Simulation summary

We ran DFT-r2SCAN on Fr2TeCl6 (Fm-3m, #225) ((110) in-plane biaxial strain of +2.4%) (remark: doubtful) and found that its direction-averaged hole mass mh (harmonic mean) is 2.554 m_e.
When Ca2CdPSb (Cmc21, #36) (+1% [100] uniaxial strain, lateral dimensions fixed) is calculated with DFT-PBEsol, the direction-averaged hole mass mh (harmonic mean) is 0.503 m_e, the total energy per atom referenced to zero strain is 0.689 meV atom⁻¹ and the uniaxial tensile stress (negative in compression) is 1.031 GPa.
We ran DFT-HSE06 on Mg3BN3 (P4/mmm) (started as P4/mmm) (remark: doubtful) and found that its direction-averaged hole mass mh (harmonic mean) is 0.975 m_e.
When C2H3N (Cmc21, #36) (pressurized to 3 GPa) is calculated with r2SCAN+D4, the direction-averaged hole mass mh (harmonic mean) is 1.473 m_e.
We ran DFT-PBEsol on BeCu2SnSe3S (P1) (remark: doubtful: the gap is so narrow that the bands may be inverted) and found that its direction-averaged hole mass mh (harmonic mean) is 0.307 m_e.
When Cs2TaOBrF4 (I4mm) is calculated with DFT-r2SCAN, the direction-averaged hole mass mh (harmonic mean) is 1.878 m_e.
We ran DFT-r2SCAN on ordered Mg0.5Cd0.5S (P3m1, #156) ((10-10) in-plane biaxial strain of +2%) and found that its direction-averaged hole mass mh (harmonic mean) is 0.584 m_e, its total energy per atom referenced to zero strain is 4.977 meV atom⁻¹ and its average in-plane stress (tensile positive) is 1.662 GPa.
When a two-dimensional (2D) nanosheet of MoTe2 (P-6m2, #187) (2-layer) is calculated with TASK, the direction-averaged hole mass mh (harmonic mean) is 0.590 m_e.
We ran DFT-r2SCAN on SrWO4 (P2/c, #13) and found that its direction-averaged hole mass mh (harmonic mean) is 1.861 m_e.
We ran GLLB-SC on BeCdHgSe3 (P3m1, #156) ((0001) in-plane biaxial strain of -0.5%) and found that its direction-averaged hole mass mh (harmonic mean) is 0.232 m_e.
We ran DFT-PBEsol on RbAgSiCl6 (P312, #149) (remark: doubtful) and found that its direction-averaged hole mass mh (harmonic mean) is 4.219 m_e, its ν (Hill average) is 0.366, its longitudinal acoustic velocity (polycrystalline average) is 2.856 km/s, its vt (polycrystal) is 1.313 km/s and its θD^el is 143.8 K.
When NaLuP2O6 (R3, #146) is calculated with WC, the direction-averaged hole mass mh (harmonic mean) is 1.628 m_e.
When MgCd3Se3Te (Amm2) (on the lattice of MgZn3Se3Te) is calculated with BLYP (remark: doubtful: a control may not isolate what it is meant to, or may not be quite as described), the direction-averaged hole mass mh (harmonic mean) is 0.264 m_e.
We ran DFT (LDA) on Ba4PIBr4 (Cm) and found that its direction-averaged hole mass mh (harmonic mean) is 2.580 m_e.
When C2H8ClN5O (P-1) is calculated with r2SCAN+D4, the direction-averaged hole mass mh (harmonic mean) is 3.854 m_e.
When K2AgOBr (P4/mmm) is calculated with DFT-PBEsol (remark: doubtful), the direction-averaged hole mass mh (harmonic mean) is 1.375 m_e.
When InGa4P2As3 (Imm2, #44) is calculated with DFT (LDA), the direction-averaged hole mass mh (harmonic mean) is 0.088 m_e.
We ran vdW-DF-C09 on C2H6Se6 (P21/c, #14) and found that its direction-averaged hole mass mh (harmonic mean) is 2.090 m_e.
When C16H4F10N4 (P-1, #2) (pressurized to 1 GPa) is calculated with rVV10 (remark: doubtful), the direction-averaged hole mass mh (harmonic mean) is 2.468 m_e.
We ran DFT-r2SCAN on CuCdScS3 (Cm, #8) (remark: doubtful) and found that its direction-averaged hole mass mh (harmonic mean) is 1.604 m_e.
We ran vdW-DF2 on Ag2SiSe2S (Cmc21, #36) and found that its direction-averaged hole mass mh (harmonic mean) is 0.996 m_e.
We ran r2SCAN+D4 on a two-dimensional (2D) nanosheet of InSiTe3 (P-31m, #162) (1-layer slab) and found that its direction-averaged hole mass mh (harmonic mean) is 0.336 m_e.
When YGaI2Cl2 (P-1, #2) ((001) in-plane biaxial strain of +2%) is calculated with r2SCAN+rVV10 (remark: doubtful), the direction-averaged hole mass mh (harmonic mean) is 0.820 m_e.
When CdZn4SeTe4 (Cm) is calculated with DFT-PBEsol (remark: doubtful: it relaxed to a cell whose proportions differ from the given one's by over 8%), the direction-averaged hole mass mh (harmonic mean) is 0.200 m_e.